First-principles data

monoclinic Ag2Sb2MnSe6 (C2/m), at the lattice parameters of Ag2Sb2MnS6 by hybrid DFT (HSE06) -> density of states within about 0.4 eV of the Fermi level 0.233 states/eV per atom, spin polarisation near the Fermi level 20.48 %, largest spin moment on one atom 4.456 μB